Calculated properties

rev-vdW-DF2 gives 2H-PbI$_{2}$ a net moment of 0.00 μB/formula unit. r2SCAN meta-GGA gives Ag3Au4 (Immm) a net moment of 0.00 μB/formula unit. r2SCAN meta-GGA predicts that antiperovskite Sr3SbN (Pm-3m) has a net moment of 0.00 μB/formula unit. r2SCAN+rVV10 predicts that Cs$_{3}$Ca$_{2}$H$_{4}$F$_{3}$ (No. 139) has a net moment of 0.00 μB/formula unit. r2SCAN meta-GGA gives Rb$_{2}$OsF$_{6}$ (No. 164) a net moment of 0.00 μB/formula unit. r2SCAN+rVV10 predicts that Y$_{2}$Zr$_{2}$O$_{7}$ (No. 227) has a net moment of 0.00 μB/formula unit. r2SCAN+rVV10 predicts that SrRuGe (No. 129) has a net moment of 0.00 μB/formula unit. r2SCAN+rVV10 predicts that MgAl2Se2S2 (R-3m) has a net moment of 0.00 μB/formula unit. r2SCAN meta-GGA predicts that double perovskite Sr$_{2}$CrNbO$_{6}$ has a net moment of 0.00 μB/formula unit. HSEsol predicts that TiBr$_{2}$ (No. 164) (remark: in its own antiferromagnetic order) has a net moment of 0.00 μB/formula unit. HSE06 hybrid DFT predicts that Ba2IrSbO6 (Fm-3m) has a net moment of 0.00 μB/formula unit. HSE06 hybrid DFT gives Co2Pt3Cu (P4/mmm) a net moment of 5.38 μB/formula unit. r2SCAN+rVV10 predicts that TlGa$_{3}$(BO$_{3}$)$_{4}$ (No. 167) has a net moment of 0.00 μB/formula unit. r2SCAN meta-GGA predicts that K$_{3}$Rh$_{5}$Te$_{10}$ (No. 12) has a net moment of 0.00 μB/formula unit. DFT (PBE) gives InTiF$_{4}$ (No. 215) (remark: another spin order may be lower) a net moment of 1.00 μB/formula unit. DFT (PBEsol) predicts that CdCrF$_{6}$ (No. 148) has a net moment of 2.0 μB/formula unit. LAK predicts that Co6IrNi (P-6m2) (remark: another spin order may be lower) has a net moment of 12.70 μB/formula unit. r2SCANh predicts that BiZn2VO6 (P-1) has a net moment of 0.00 μB/formula unit. LDA (VWN) predicts that Sb2RuFeO6 (C2/m) (remark: another spin order may be lower) has a net moment of 4.20 μB/formula unit. r2SCAN meta-GGA predicts that Ti$_{5}$VCo$_{4}$ (No. 123) has a net moment of 1.34 μB/formula unit. r2SCAN meta-GGA predicts that ZrNb$_{8}$ (No. 139) has a net moment of 0.00 μB/formula unit. r2SCAN meta-GGA gives MgNi$_{3}$ (No. 194) (remark: another spin order may be lower) a net moment of 1.44 μB/formula unit. r2SCAN meta-GGA gives La$_{3}$As$_{2}$S (No. 71) a net moment of 0.00 μB/formula unit. DFT (PBE) gives HfRhSn (P-62c) a net moment of 0.00 μB/formula unit. DFT (PBEsol) gives Ba2CaIrO6 (Fm-3m) (remark: not the ground state) a net moment of 2.51 μB/formula unit. optB86b-vdW predicts that pyrite-type MnTe$_{2}$ (remark: in its own antiferromagnetic order) has a net moment of 0.00 μB/formula unit. HSE06 hybrid DFT gives Bi(OH)2F (P21/m) a net moment of 0.00 μB/formula unit. r2SCAN+rVV10 gives Sc$_{2}$SnSe$_{5}$ (No. 13) a net moment of 0.00 μB/formula unit. DFT (PBEsol) predicts that NaLiFe$_{2}$F$_{6}$ (No. 38) (remark: another spin order may be lower) has a net moment of 8.0 μB/formula unit. r2SCAN meta-GGA predicts that BaAuGaSe3 (P4/n) has a net moment of 0.00 μB/formula unit. r2SCAN meta-GGA predicts that Ti$_{5}$Mo$_{3}$ (No. 25) has a net moment of 0.00 μB/formula unit. r2SCAN meta-GGA predicts that Pd$_{5}$Au$_{3}$ (No. 21) (remark: the magnetic order is undecided) has a net moment of 0.47 μB/formula unit.